Formula  Space group  Case  Functional  Remark  Result
amorphous Si45Y35B20 oxynitride with 20% N  -  -  r2SCAN+rVV10  a learned potential made the glass  average Z*(B) 2.13 e; average Z*(N) -2.25 e; average Z*(O) -1.94 e; average Z*(Si) 3.20 e; average Z*(Y) 3.66 e
CrHf/amorphous HfO2  -  -  r²SCAN  a learned potential made the glass  Φm,vac (separated metal slab) 3.52 eV; ideal work of separation with unrelaxed surfaces 3.28 J m-2
NiAl5  I4/mcm  -  r2SCAN+rVV10  -  formation energy -0.2 eV per atom
NiPd5Pt2  I4/mmm  -  r²SCAN  -  E_hull 44 meV per atom; cohesive energy 4.58 eV per atom; density ρ 13.92 g/cm^3; formation energy with SOC -0.018 eV per atom; N(EF) with SOC 1.12 per eV per atom
Rb2LiNbTe4  Fddd  -  r2SCAN+rVV10  -  modulus of rigidity 7 GPa; Young's modulus (Y) 18 GPa
KNa2PSe4  P-42_1c  -  r2SCAN+rVV10  -  electron effective mass m* 0.61 m_e
orthorhombic BeSiN2  -  under biaxial strain of -0.5% in the (010) plane  HSE  -  calculated lowest direct bandgap 6.695 eV; directionally averaged hole effective mass (harmonic mean) 0.724 m_e; E_strain 0.794 meV per atom; average of the two in-plane principal stresses (tension taken as positive) -2.896 GPa
ordered Sn0.75Ge0.25Se  Pm  -  r²SCAN  signs depend on the cell's orientation  second-harmonic generation coefficient d12 98.4 pm/V; second-harmonic generation coefficient d11 35.6 pm/V; second-harmonic generation coefficient d32 26.1 pm/V; second-harmonic generation coefficient d33 -15.9 pm/V; second-harmonic generation coefficient d13 15.2 pm/V; second-harmonic generation coefficient d31 10.3 pm/V
VRuIr2  Ama2  -  r²SCAN  -  modulus of rigidity 186 GPa; Young's modulus (Y) 470 GPa; ν 0.26; density ρ 16.3 g/cm^3; modulus of hydrostatic compression 333 GPa; universal anisotropy factor AU 0.06
CsH2PO4  P2_1/c  -  r2SCAN with spin–orbit coupling  -  spin splitting of the valence band 0.00 meV; α (VB spin splitting) 0.00 eV Å; magnitude of the conduction-band spin splitting 0.00 meV; conduction-band spin-splitting coefficient α 0.00 eV Å
Ba3Al2SnSi  Imm2  (011) surface, ending in Ba over Sn  r²SCAN  -  work function Φ 2.4 eV
Y12Ni6Ge  Im-3  -  r²SCAN  -  Ni magnetic moment 0.06 μB